Simulation summary

compound & space group & functional & result \\
\hline
AlSAt & Pca2_1, #29 & r2SCAN+rVV10 & mean Al Bader volume 6.0 Å³; mean S Bader volume 33.5 Å³; mean At Bader volume 56.2 Å³ \\
TlRhUS3 & Cmcm & r2SCAN & mean Tl Bader volume 29.2 Å³; mean Rh Bader volume 17.7 Å³; mean U Bader volume 18.4 Å³; mean S Bader volume 24.6 Å³ \\
ScNi5 & Cmmm & r2SCAN & mean Sc Bader volume 9.2 Å³; mean Ni Bader volume 12.3 Å³ \\
CmIr3P & I4mm & r2SCAN & average QTAIM atomic volume of Cm 17.6 Å³; mean Ir Bader volume 18.2 Å³; mean P Bader volume 12.1 Å³ \\
La4ZnAl2 & R-3m, #166 & r2SCAN & mean La Bader volume 28.8 Å³; mean Zn Bader volume 25.3 Å³; mean Al Bader volume 36.4 Å³ \\
ScZrPd4Ga2 & P-6m2, #187 & r2SCAN & mean Sc Bader volume 11.1 Å³; mean Zr Bader volume 14.2 Å³; mean Pd Bader volume 20.2 Å³; mean Ga Bader volume 15.1 Å³ \\
Ca6PdBi2 & P-62m, #189 & r2SCAN+rVV10 & mean Ca Bader volume 17.2 Å³; mean Pd Bader volume 59.1 Å³; mean Bi Bader volume 57.1 Å³ \\
Y4PI5 & C2/m, #12 & r2SCAN+rVV10 & mean Y Bader volume 17.2 Å³; mean P Bader volume 32.0 Å³; mean I Bader volume 44.2 Å³ \\
BaFeP2O7 & P2_1/c, #14 & r2SCAN+U & mean Ba Bader volume 23.7 Å³; mean Fe Bader volume 11.3 Å³; mean P Bader volume 2.8 Å³; mean O Bader volume 15.7 Å³ \\
C10H8CoN6O4S2 & P-1 & r2SCAN+rVV10 & mean Co Bader volume 8.8 Å³; mean C Bader volume 10.1 Å³; mean O Bader volume 13.7 Å³; mean N Bader volume 12.0 Å³; mean H Bader volume 4.9 Å³; mean S Bader volume 30.0 Å³ \\
Sc3Sb2O2 & C2/m, #12 & r2SCAN & mean Sc Bader volume 10.7 Å³; mean Sb Bader volume 38.7 Å³; mean O Bader volume 13.4 Å³ \\
Sc2MgGa3 & Fmmm, #69 & r2SCAN & mean Sc Bader volume 13.1 Å³; mean Mg Bader volume 6.6 Å³; mean Ga Bader volume 26.0 Å³ \\
LiAc4AuO8 & Cmmm & r2SCAN & mean Li Bader volume 4.0 Å³; mean Au Bader volume 18.8 Å³; mean Ac Bader volume 21.4 Å³; mean O Bader volume 14.9 Å³ \\
Mn2FeCoP2 & Pmc2_1, #26 & r2SCAN & mean Mn Bader volume 10.1 Å³; mean Fe Bader volume 10.3 Å³; mean Co Bader volume 10.5 Å³; mean P Bader volume 14.5 Å³ \\
Ni6SnGe & P4/mmm, #123 & r2SCAN & mean Ni Bader volume 11.2 Å³; mean Sn Bader volume 14.6 Å³; mean Ge Bader volume 12.5 Å³ \\
BaAu3Ge & P4/nmm & r2SCAN & mean Ba Bader volume 25.4 Å³; mean Au Bader volume 25.0 Å³; mean Ge Bader volume 17.2 Å³ \\
LaY4Se5 & C2/m, #12 & r2SCAN & mean La Bader volume 23.4 Å³; mean Y Bader volume 16.3 Å³; mean Se Bader volume 31.8 Å³ \\
Sr2Zn4In3Ga & P-4m2, #115 & r2SCAN & mean Sr Bader volume 20.4 Å³; mean Zn Bader volume 20.9 Å³; mean In Bader volume 27.6 Å³; mean Ga Bader volume 23.5 Å³ \\
Sr2Pt4GeAs3 & P-4m2, #115 & r2SCAN & mean Sr Bader volume 17.7 Å³; mean Pt Bader volume 22.9 Å³; mean Ge Bader volume 16.5 Å³; mean As Bader volume 18.5 Å³ \\
BaIr2Ge2 & I4/mmm, #139 & r2SCAN & mean Ba Bader volume 25.7 Å³; mean Ir Bader volume 21.7 Å³; mean Ge Bader volume 18.8 Å³ \\
SrPtSn2 & Immm, #71 & r2SCAN & mean Sr Bader volume 19.4 Å³; mean Pt Bader volume 28.1 Å³; mean Sn Bader volume 27.2 Å³ \\
C4H5O3F3 & P-1, #2 & r2SCAN+rVV10 & mean C Bader volume 5.7 Å³; mean H Bader volume 4.4 Å³; mean O Bader volume 16.4 Å³; mean F Bader volume 14.7 Å³ \\
C4H6FN3Zn & I-42d, #122 & r2SCAN+rVV10 & mean Zn Bader volume 10.2 Å³; mean C Bader volume 8.5 Å³; mean N Bader volume 12.6 Å³; mean H Bader volume 6.3 Å³; mean F Bader volume 15.2 Å³ \\
SmNiGe & Pnma, #62 & r2SCAN & mean Sm Bader volume 18.1 Å³; mean Ni Bader volume 16.3 Å³; mean Ge Bader volume 21.0 Å³ \\
Ca3SnCl8 & R-3m & r2SCAN+rVV10 & mean Ca Bader volume 13.3 Å³; mean Sn Bader volume 22.2 Å³; mean Cl Bader volume 33.3 Å³ \\
Cu2IrGa & F-43m, #216 & r2SCAN & mean Cu Bader volume 10.8 Å³; mean Ir Bader volume 18.8 Å³; mean Ga Bader volume 11.0 Å³ \\
Mn2Pd5Au5 & C2/m, #12 & r2SCAN & mean Mn Bader volume 10.8 Å³; mean Pd Bader volume 15.8 Å³; mean Au Bader volume 18.1 Å³ \\
Nb12Sn3Ge & Pmmm & r2SCAN & mean Nb Bader volume 17.2 Å³; mean Sn Bader volume 22.2 Å³; mean Ge Bader volume 19.4 Å³ \\
RbGaSiO4 & P31c, #159 & r2SCAN & mean Rb Bader volume 24.9 Å³; mean Ga Bader volume 8.7 Å³; mean Si Bader volume 2.8 Å³; mean O Bader volume 17.3 Å³ \\
K3Mn2Br2Cl5 & I4/mmm & r2SCAN+U+rVV10 & mean K Bader volume 22.2 Å³; mean Mn Bader volume 11.0 Å³; mean Br Bader volume 45.0 Å³; mean Cl Bader volume 29.4 Å³ \\
RbCaP3O9 & P-6c2 & r2SCAN & mean Rb Bader volume 27.5 Å³; mean Ca Bader volume 11.9 Å³; mean P Bader volume 2.9 Å³; mean O Bader volume 18.0 Å³ \\
Ag4Au7Ga & P-1 & r2SCAN & mean Ag Bader volume 17.1 Å³; mean Au Bader volume 19.7 Å³; mean Ga Bader volume 15.7 Å³ \\